Simulation summary

DFT-HSE06 predicts that N on O's site next to interstitial H in α-Al2O3 (R-3c) (remark: N_O–H_i(+4) may not be converged; the host may rearrange around N_O–H_i(+4)) has a total spin moment for q = +4 of 0 Bohr magnetons.